Calculated properties

According to r2SCAN+U, Ba2Sr6MnTi7O24 [Cmm2, No. 35] has a volume per atom of 12 Å³ per atom.

At the r2SCAN level, Ag2Cu3In [Cm, No. 8] (remark: doubtful: it relaxed to a cell whose proportions differ from the given one's by over 8%; without LO-TO splitting) shows a maximum zone-center phonon frequency (no LO-TO splitting) of 212 cm^-1.